First-principles data

Sc3CoAl3Ge2 (P-62m, #189)
functional: DFT-r2SCAN
volume-normalised absorption cross-section of a small spherical particle in water over 400–700 nm: 10 μm²/μm³
volume-normalised absorption cross-section of a small spherical particle in water over 700–1350 nm: 3.4 μm²/μm³

MgPtCu4 (F-43m, #216)
functional: DFT-r2SCAN
volume-normalised absorption cross-section of a small spherical particle in water over 400–700 nm: 15 μm²/μm³
volume-normalised absorption cross-section of a small spherical particle in water over 700–1350 nm: 4.9 μm²/μm³

CoBiAs (P21/c, #14)
functional: DFT-r2SCAN
volume-normalised absorption cross-section of a small spherical particle in water over 400–700 nm: 7.2 μm²/μm³
volume-normalised absorption cross-section of a small spherical particle in water over 700–1350 nm: 2.3 μm²/μm³

YOs2Si2 (I4/mmm, #139)
functional: DFT-r2SCAN
volume-normalised absorption cross-section of a small spherical particle in water over 400–700 nm: 18 μm²/μm³
volume-normalised absorption cross-section of a small spherical particle in water over 700–1350 nm: 8.8 μm²/μm³

Ca6ZnGa (I4/mmm)
functional: DFT-r2SCAN
volume-normalised absorption cross-section of a small spherical particle in water over 400–700 nm: 53 μm²/μm³
volume-normalised absorption cross-section of a small spherical particle in water over 700–1350 nm: 4.9 μm²/μm³

LaYAl2 (Fm-3m, #225)
functional: DFT-r2SCAN
volume-normalised absorption cross-section of a small spherical particle in water over 400–700 nm: 12 μm²/μm³
volume-normalised absorption cross-section of a small spherical particle in water over 700–1350 nm: 2.8 μm²/μm³

LaRhGe2Si (I4mm, #107)
functional: DFT-r2SCAN
volume-normalised absorption cross-section of a small spherical particle in water over 400–700 nm: 13 μm²/μm³
volume-normalised absorption cross-section of a small spherical particle in water over 700–1350 nm: 4.6 μm²/μm³

TaRuP (Pnma, #62)
functional: DFT-r2SCAN
volume-normalised absorption cross-section of a small spherical particle in water over 400–700 nm: 9.3 μm²/μm³
volume-normalised absorption cross-section of a small spherical particle in water over 700–1350 nm: 2.5 μm²/μm³